Simulation summary

Q: What does r²SCAN give for BaHo$_2$PdO$_5$ in P4/mbm, no. 127 (temperature: 600 K)?
A: The a-axis phonon thermal conductivity κ$_{ph}$ is 1.7 W m-1 K-1, the phonon thermal conductivity along b is 1.7 W m-1 K-1 and the lattice thermal conductivity along [001] is 2.2 W m-1 K-1.